First-principles data

Compound  Method  Remark  Result
orthorhombic Hf3AlN(001) grown on rhombohedral CuAlO2(11-20)  r2SCAN+rVV10  this method failed a lab check: work of separation  ideal work of separation 1.90 J/m^2
L10 NbIr(101) grown on ilmenite-type CaSnO3(0001)  r2SCAN+rVV10  this method failed a lab check: work of separation  ideal work of separation 1.55 J/m^2
tetragonal MgF2(100) grown on orthorhombic TlF3(010)  r2SCAN+rVV10  -  ideal work of separation 1.18 J/m^2; minimum interfacial distance 2.00 Å; dipole potential step across the interface 0.40 eV
orthorhombic SiS2(100) grown on orthorhombic SrCaSi(001)  r2SCAN+rVV10  -  ideal work of separation 0.48 J/m^2; minimum interfacial distance 2.25 Å; dipole potential step across the interface 1.16 eV
P63mc InN(11-20) on I-43m Li3NbO4(100)  r2SCAN+rVV10  -  ideal work of separation 0.86 J/m^2; minimum interfacial distance 2.05 Å; dipole potential step across the interface 0.58 eV
Ag(001) on W-ended WC(0001) (tungsten carbide structure)  r2SCAN+rVV10  -  ideal work of separation 3.20 J/m^2; W_adh (upper limit 2 × metal surface energy) 2.59 J/m^2; equilibrium contact angle 0 °; interfacial distance 2.34 Å
fcc Ag(100) grown on cubic BaO(100)  r2SCAN+rVV10  this method failed a lab check: work of separation  ideal work of separation 0.60 J/m^2
Pnma ScAlO3(100) on Pm-3m BaSnO3(110)  r2SCAN+rVV10  -  ideal work of separation 2.15 J/m^2; minimum interfacial distance 1.79 Å; dipole potential step across the interface 0.65 eV
Ni(111) on NaTaO3(120) (orthorhombic perovskite structure)  r2SCAN+rVV10  this method failed a lab check: a work of adhesion's change between two substrates  ideal work of separation 1.11 J/m^2; W_adh (upper limit 2 × metal surface energy) 1.11 J/m^2; equilibrium contact angle 123 °
cubic Ca(110) grown on cubic CsPbF3(110)  r2SCAN+rVV10  this method failed a lab check: work of separation  ideal work of separation 1.03 J/m^2
Fm-3m Ac(111) on Pmmn TaNi3(010)  r2SCAN+rVV10  -  ideal work of separation 3.57 J/m^2; minimum interfacial distance 2.56 Å; contact potential -1.61 eV
P42/nmc ZrO2(001) on P21/m HfSe3(001)  r2SCAN+rVV10  -  ideal work of separation 0.350 J/m^2; minimum interfacial distance 3.18 Å; dipole potential step across the interface 0.780 eV
Fm-3m NaH(100) on C2/m In2Ge2O7(010)  r2SCAN+rVV10  -  ideal work of separation 1.30 J/m^2; minimum interfacial distance 1.78 Å; dipole potential step across the interface -1.00 eV
cubic RbCaF3(100) grown on cubic Lu2O3(100)  r2SCAN+rVV10  -  ideal work of separation 1.72 J/m^2; minimum interfacial distance 2.11 Å; dipole potential step across the interface -1.02 eV
Cu(111) on Si2N2O(010) (sinoite structure)  r2SCAN+rVV10  this method failed its lab check  ideal work of separation 1.75 J/m^2; W_adh (upper limit 2 × metal surface energy) 1.75 J/m^2; equilibrium contact angle 93 °
tetragonal Zr3GeO8(101) grown on orthorhombic CsS(011)  r2SCAN+rVV10  -  ideal work of separation 1.15 J/m^2; minimum interfacial distance 2.70 Å; dipole potential step across the interface 1.84 eV
P2/c MgWO4(010) on P-3c1 Mg4Ta2O9(0001)  r2SCAN+rVV10  -  ideal work of separation 1.08 J/m^2; minimum interfacial distance 2.01 Å; dipole potential step across the interface 0.758 eV
I4/mcm Ta2B(101) on R-3m Bi4Se3(0001)  r2SCAN+rVV10  -  ideal work of separation 2.58 J/m^2; minimum interfacial distance 2.20 Å; contact potential -1.33 eV
monoclinic Lu2SiO5(11-1) grown on orthorhombic SrSi6N8(010)  r2SCAN+rVV10  -  ideal work of separation 2.33 J/m^2; minimum interfacial distance 1.64 Å; dipole potential step across the interface -1.25 eV
tetragonal SnF4(001) grown on cubic RuS2(100)  r2SCAN+rVV10  -  ideal work of separation 0.78 J/m^2; minimum interfacial distance 2.23 Å; dipole potential step across the interface 1.68 eV
cubic ZnAl2O4(100) grown on orthorhombic K2PtS2(011)  r2SCAN+rVV10  -  ideal work of separation 1.06 J/m^2; minimum interfacial distance 2.24 Å
pyrochlore Ca2Ta2O7(110) grown on cubic ScNiSb(110)  r2SCAN+rVV10  -  ideal work of separation 0.81 J/m^2; minimum interfacial distance 1.99 Å; dipole potential step across the interface -1.27 eV
D0a TaNi3(010) grown on rhombohedral RbTbSe2(10-14)  r2SCAN+rVV10  this method failed a lab check: work of separation  ideal work of separation 1.92 J/m^2
cubic Si(100) grown on trigonal SrSb2O6(10-12)  r2SCAN+rVV10  -  ideal work of separation 2.20 J/m^2; minimum interfacial distance 1.68 Å; dipole potential step across the interface 0.869 eV
Pnnm InS(100) on Pm-3m LaAlO3(110)  r2SCAN+rVV10  -  ideal work of separation 0.66 J/m^2; minimum interfacial distance 2.10 Å; dipole potential step across the interface 0.52 eV
orthorhombic TiSi(110) grown on tetragonal TiGa3(001), lattice match 2  r2SCAN+rVV10  -  ideal work of separation 2.59 J/m^2; minimum interfacial distance 2.42 Å; contact potential -0.228 eV
hexagonal Dy(0001) grown on cubic DyH2(111)  r2SCAN+rVV10  -  ideal work of separation 2.07 J/m^2; minimum interfacial distance 2.23 Å; contact potential 0.375 eV
hexagonal CdSe(10-10) grown on cubic PbS(111)  r2SCAN+rVV10  -  ideal work of separation 0.52 J/m^2; minimum interfacial distance 2.62 Å; dipole potential step across the interface 1.06 eV
hexagonal Mg(10-10) grown on β-W(100), lattice match 4  r2SCAN+rVV10  -  ideal work of separation 3.16 J/m^2; minimum interfacial distance 2.75 Å; contact potential -0.592 eV
C15 NdPt2(111) grown on orthorhombic MgSiN2(010)  r2SCAN+rVV10  this method failed a lab check: work of separation  ideal work of separation 2.06 J/m^2
SiC(110) [F-43m] grown on cubic LiBr(110), lattice match 2  r2SCAN+rVV10  -  ideal work of separation 0.736 J/m^2; minimum interfacial distance 2.08 Å; dipole potential step across the interface 1.09 eV
bilayer BiBr3  r2SCAN+rVV10  -  W_sep 0.165 J/m^2; shear stiffness K_s 8.83 GPa/nm; vertical distance between the layers' facing surface atoms 3.08 Å